Calculations on GaTi$_2$Ge$_3$ (Amm2) with DFT-r2SCAN yield a D$_{calc}$ of 6.69 g/cc, a signed distance to the hull of all other phases (positive above) of 4 meV/atom, a cohesive energy of 4.43 eV atom⁻¹ and an electronic density of states at the Fermi level N(E$_F$) of 0.31 per eV per atom.
With r2SCAN+rVV10, we obtain for Bi$_2$TeSe$_6$ (R-3m) a D$_{calc}$ of 6.81 g/cc, a signed distance to the hull of all other phases (positive above) of 136 meV/atom, a cohesive energy of 2.76 eV atom⁻¹ and an electronic density of states at the Fermi level N(E$_F$) of 0.48 per eV per atom.